Compound; Space group; System; Theory; Remark; Result
CaTiSe2; No. 59; -; r2SCAN meta-GGA; the magnetic order is undecided; net magnetic moment μ 0.0 Bohr magnetons per atom
Y2OSeF2; No. 166; -; r2SCAN meta-GGA; without LO-TO splitting; highest Γ-point phonon frequency 553 1/cm
MgCd2O3; No. 164; -; r2SCAN meta-GGA; -; "average frequency weighted by the Mg partial VDOS 286 1/cm; average frequency weighted by the Cd partial VDOS 138 1/cm; average frequency weighted by the O partial VDOS 359 1/cm"
YNbO4; P2/c; +2.4% uniaxial strain along [100]; HISS; -; lowest ω_opt(Γ) (< 0 if imaginary) 148.6 1/cm
Sr3GeS4; No. 31; -; r²SCAN+rVV10 shifted to the HSE06 gap; -; "direct optical absorption onset E_onset at 1 μm⁻¹ 2.78 eV; calculated absorption threshold measured from the band-gap energy 0.01 eV; direct optical absorption onset E_onset at 10 μm⁻¹ 3.39 eV; direct absorption coefficient at 589 nm 0.00 per μm; ideal solar cell efficiency η (thickness L = 0.5 μm, direct absorption) 7.3 %"
Nb2CrRu; No. 225; -; r2SCAN meta-GGA; -; "volume-specific absorption cross-section σ_abs/V of a small sphere in H₂O (400–700 nm) 8.4 μm²/μm³; volume-specific absorption cross-section σ_abs/V of a small sphere in H₂O (700–1350 nm) 2.0 μm²/μm³"
RhGeSbO6; No. 163; -; r2SCAN meta-GGA; -; "band center of the strongest IR absorption 569 1/cm; infrared intensity IIR of the strongest IR-active phonon 2161 km/mol; sum of IR intensities 7039 km/mol; highest infrared-active longitudinal optical mode frequency 730 1/cm"
AgCd2AlS4; No. 121; Al_Cd; r²SCAN with HSE06 band edges; -; "E(+1/0) - E_VBM 2.43 eV; E_CBM - E(+1/0) 0.04 eV"